Computed values

- FeSbO2F2 (C2/c): r2SCAN+U elastic stiffness constant C11 224 GPa, elastic stiffness constant C12 47.5 GPa, elastic stiffness constant C13 34.1 GPa, elastic stiffness constant C22 104 GPa, elastic stiffness constant C23 37.1 GPa, elastic stiffness constant C33 119 GPa
- MgRhP (Pnma): r2SCAN meta-GGA elastic stiffness constant C11 244 GPa, elastic stiffness constant C12 78.3 GPa, elastic stiffness constant C13 88.3 GPa, elastic stiffness constant C22 217 GPa, elastic stiffness constant C23 141 GPa, elastic stiffness constant C33 238 GPa
- Y6GeSe5 (C2/m, #12): r2SCAN meta-GGA elastic stiffness constant C11 137 GPa, elastic stiffness constant C12 42.0 GPa, elastic stiffness constant C13 57.6 GPa, elastic stiffness constant C22 136 GPa, elastic stiffness constant C23 58.6 GPa, elastic stiffness constant C33 119 GPa
- CaCuMgF6 (P-31c): r2SCAN meta-GGA (remark: elastically unstable) elastic stiffness constant C11 107 GPa, elastic stiffness constant C12 92.0 GPa, elastic stiffness constant C13 62.7 GPa, elastic stiffness constant C33 92.9 GPa, elastic stiffness constant C44 34.6 GPa, elastic stiffness constant C15 28.9 GPa
- rubidium tin oxide (Rb4SnO4) (P-1, #2): r2SCAN meta-GGA elastic stiffness constant C45 -1.9 GPa, elastic stiffness constant C46 0.3 GPa, elastic stiffness constant C56 -0.1 GPa
- calcium manganese cobalt arsenide (CaMnCoAs2) (Cm, #8): r2SCAN meta-GGA elastic stiffness constant C44 34.4 GPa, elastic stiffness constant C55 6.8 GPa, elastic stiffness constant C66 42.5 GPa, elastic stiffness constant C15 0.4 GPa, elastic stiffness constant C25 -0.9 GPa, elastic stiffness constant C35 -1.7 GPa
- CrV(PO4)2F2 (P-1, #2): r2SCAN+U elastic stiffness constant C45 28.0 GPa, elastic stiffness constant C46 -9.7 GPa, elastic stiffness constant C56 -2.3 GPa
- magnesium tantalum vanadium oxide (Mg2TaVO6) (R3, #146): r2SCAN+U and HSE06 elastic stiffness constant C11 328 GPa, elastic stiffness constant C12 138 GPa, elastic stiffness constant C13 117 GPa, elastic stiffness constant C33 307 GPa, elastic stiffness constant C44 75.6 GPa, elastic stiffness constant C14 8.4 GPa
- CaAgP3O9 (P-1, #2): r2SCAN meta-GGA elastic stiffness constant C24 -2.6 GPa, elastic stiffness constant C25 0.6 GPa, elastic stiffness constant C26 -2.2 GPa, elastic stiffness constant C34 2.9 GPa, elastic stiffness constant C35 8.7 GPa, elastic stiffness constant C36 -5.1 GPa
- CuZn3O(PO4)2 (C2/m): r2SCAN meta-GGA (remark: elastically unstable) elastic stiffness constant C11 225 GPa, elastic stiffness constant C12 115 GPa, elastic stiffness constant C13 102 GPa, elastic stiffness constant C22 200 GPa, elastic stiffness constant C23 84.6 GPa, elastic stiffness constant C33 212 GPa
- intermetallic Ba3In5 (Cmcm, #63): r2SCAN meta-GGA elastic stiffness constant C44 17.2 GPa, elastic stiffness constant C55 30.0 GPa, elastic stiffness constant C66 21.5 GPa